{"formula": "orthorhombic AlRuTaTi", "sg": "Pmmm, No. 47", "xc": "DFT (LDA)", "remark": "doubtful: it relaxed to a cell whose proportions differ from the given one's by over 8%", "cell volume V [Å³]": 59.24, "number of atoms in the cell": 4}
{"formula": "TiTaN2", "sg": "P4/mmm", "xc": "DFT (r2SCAN)", "cell volume V (Z = 1) [Å³]": 40.36}
{"formula": "orthorhombic Ni2Ca3Ge7", "sg": "Cmmm, No. 65", "xc": "DFT (r2SCAN)", "cell volume V (Z = 2) [Å³]": 451.7}
{"formula": "cubic TlRuSr2O6", "sg": "Fm-3m, No. 225", "xc": "SevenNet-0 (machine-learned potential)", "remark": "not the ground state", "cell volume V [Å³]": 581.0, "number of atoms in the cell": 40, "volume per atom [Å³]": 14.52}
{"formula": "monoclinic NbP2", "sg": "C2/m, No. 12", "xc": "SevenNet-0 (machine-learned potential)", "cell volume V (12 atoms) [Å³]": 195.4, "volume per atom [Å³]": 16.28}
{"formula": "rhombohedral Sb2Te3", "sg": "R-3m, No. 166", "xc": "r2SCAN+rVV10", "cell volume V (hexagonal axes, 15 atoms) [Å³]": 494.4, "volume per atom [Å³]": 32.96}
{"formula": "ScPtCo2", "sg": "P4/mmm", "xc": "DFT (PBEsol)", "remark": "doubtful: it relaxed to a cell whose proportions differ from the given one's by over 8%", "cell volume V [Å³]": 53.87, "number of atoms in the cell": 4}
{"formula": "orthorhombic AlNiPtCo2Si", "sg": "I212121, No. 24", "xc": "DFT (r2SCAN)", "cell volume V [Å³]": 320.2, "number of atoms in the cell": 24}
{"formula": "tetragonal BeOs2", "sg": "I4/mcm, No. 140", "xc": "DFT (PBE)", "cell volume V (Z = 4) [Å³]": 144.2}
{"formula": "monoclinic Pr4N2Se3", "sg": "C2/c, No. 15", "xc": "DFT (r2SCAN)", "cell volume V (Z = 4) [Å³]": 893.5}
{"formula": "hexagonal BiTeI", "sg": "P63mc, No. 186", "xc": "r2SCAN+D3", "cell volume V [Å³]": 233.3, "number of atoms in the cell": 6}
{"formula": "cubic Ti8C3N4", "sg": "P4332, No. 212", "xc": "DFT (r2SCAN)", "cell volume V [Å³]": 624.0, "number of atoms in the cell": 60}
{"formula": "tetragonal PdTiZr", "sg": "P4/nmm, No. 129", "xc": "r2SCAN+rVV10", "cell volume V [Å³]": 106.7, "number of atoms in the cell": 6, "volume per atom [Å³]": 17.79}
{"formula": "tetragonal SmAs2O4Br", "sg": "P4/mmm, No. 123", "xc": "DFT (PBEsol)", "cell volume V (Z = 1) [Å³]": 116.0}
{"formula": "monoclinic Zn3MgS4", "sg": "Cm, No. 8", "xc": "DFT (PBEsol)", "cell volume V [Å³]": 320.9, "number of formula units Z": 2}
{"formula": "hexagonal WSi2N4", "sg": "P-6m2, No. 187", "xc": "DFT (r2SCAN)", "cell volume V (14 atoms) [Å³]": 148.4}
{"formula": "Cr8Al3C", "sg": "P422", "xc": "BEEF-vdW", "cell volume V [Å³]": 143.6, "number of atoms in the cell": 12}
{"formula": "tetragonal K2TeO4", "sg": "I4/mmm, No. 139", "xc": "r2SCAN+rVV10", "cell volume V [Å³]": 205.4, "number of formula units Z": 2}
{"formula": "tetragonal Bi3O4I", "sg": "P4/mmm, No. 123", "xc": "MACE-MPA-0 (machine-learned potential)", "cell volume V (Z = 1) [Å³]": 160.1}
{"formula": "Cs5KSb2", "sg": "P-6m2", "xc": "DFT (PBEsol)", "cell volume V [Å³]": 407.3, "number of formula units Z": 1}
{"formula": "V6WFe", "sg": "Amm2", "xc": "SevenNet-l3i5 (machine-learned potential)", "cell volume V (16 atoms) [Å³]": 213.6}
{"formula": "CaLaIrGa", "sg": "Amm2", "xc": "DFT (PBEsol)", "cell volume V (8 atoms) [Å³]": 192.1}
{"formula": "orthorhombic Ag4Ni", "sg": "Immm, No. 71", "xc": "hybrid DFT (HSE06)", "cell volume V [Å³]": 162.0, "number of formula units Z": 2}
{"formula": "cubic SnBi", "sg": "Fm-3m, No. 225", "xc": "DFT (PBE)", "cell volume V (Z = 4) [Å³]": 258.5}
{"formula": "HfMoC", "sg": "Fmmm", "xc": "optB88-vdW", "cell volume V [Å³]": 315.4, "number of formula units Z": 8}
{"formula": "orthorhombic WSe3", "sg": "Cmcm, No. 63", "xc": "rVV10", "cell volume V (Z = 4) [Å³]": 412.8}
{"formula": "monoclinic Cu2GeS3", "sg": "Cm, No. 8", "xc": "hybrid DFT (HSE06)", "cell volume V (24 atoms) [Å³]": 450.3}
{"formula": "tetragonal Al2MgSe4", "sg": "P-42m, No. 111", "xc": "DFT (LDA)", "cell volume V (7 atoms) [Å³]": 168.6}
{"formula": "trigonal VTiS2", "sg": "P-31m, No. 162", "xc": "PET-OMat-S (machine-learned potential)", "cell volume V [Å³]": 169.1, "number of formula units Z": 3}
{"formula": "trigonal Al2SrSi2", "sg": "P-3m1, No. 164", "xc": "optB86b-vdW", "cell volume V (Z = 1) [Å³]": 112.3}
{"formula": "triclinic C18H12AgS12", "sg": "P-1, No. 2", "xc": "r2SCAN+D3(BJ)", "cell volume V (43 atoms) [Å³]": 546.0}
{"formula": "YbIr6Si4", "sg": "P-6m2", "xc": "DFT (r2SCAN)", "cell volume V [Å³]": 160.8, "number of atoms in the cell": 11, "volume per atom [Å³]": 14.62}